Calculations on La₄AuGaO (Cmcm) with r2SCAN meta-GGA yield a position of the reflectivity dip of 540 nm and a reflectance at the dip of 50 %.
With r2SCAN meta-GGA, we obtain for ZrAg3In (Cmcm) a position of the reflectivity dip of 390 nm and a reflectance at the dip of 43 %.
Calculations on Sr₃Pd₄In₄ (Immm) with r2SCAN meta-GGA yield a position of the reflectivity dip of 460 nm and a reflectance at the dip of 42 %.
With r2SCAN meta-GGA, we obtain for MnFeIrSi (F-43m) a position of the reflectivity dip of 620 nm and a reflectance at the dip of 45 %.
With r2SCAN meta-GGA, we obtain for Sr₂AuZn₄Ge₃ (P4̄m2) a position of the reflectivity dip of 700 nm and a reflectance at the dip of 42 %.
Calculations on SrNi₃Ga₂ (P6/mmm) with r2SCAN meta-GGA yield a position of the reflectivity dip of 440 nm and a reflectance at the dip of 33 %.
Calculations on Sc₆P₂Se₃S (C2/m) with r2SCAN meta-GGA yield a position of the reflectivity dip of 550 nm and a reflectance at the dip of 20 %.
Calculations on Hf3Pd7 (C2/m) with r2SCAN meta-GGA yield a position of the reflectivity dip of 570 nm and a reflectance at the dip of 47 %.
Calculations on PaCu₂Sn (P6₃/mmc) with r2SCAN meta-GGA yield a position of the reflectivity dip of 500 nm and a reflectance at the dip of 44 %.
Calculations on 6H-BaRuO₃ (P6₃/mmc) with r2SCAN meta-GGA yield a position of the reflectivity dip of 670 nm and a reflectance at the dip of 9 %.
With r2SCAN meta-GGA, we obtain for MoCrAl₂B₂ (Amm2) a position of the reflectivity dip of 460 nm and a reflectance at the dip of 46 %.
With r2SCAN meta-GGA, we obtain for BaLaAu2Sn2 (P-3m1) a position of the reflectivity dip of 400 nm and a reflectance at the dip of 33 %.